- CV2 (space group Pbcn): PET-OMAD-S (machine-learned potential) volume of the conventional unit cell 127.3 Å³, number of atoms in the cell 12, volume per atom 10.61 Å³
- YIn$_{2}$IO$_{8}$ (space group Cmmm, no. 65): r²SCAN unit cell volume (24 atoms) 313.7 Å³, volume per atom 13.07 Å³
- Ti2ZrTaGe4Si4 (space group No. 21): PET-OMAD-S (machine-learned potential) unit cell volume 368.6 Å³, number of formula units Z 2, volume per atom 15.36 Å³
- WMoAl$_{2}$N$_{4}$ (space group P3m1, no. 156): PET-MAD-S 1.6 (machine-learned potential) cell volume V 89.36 Å³, number of formula units Z 1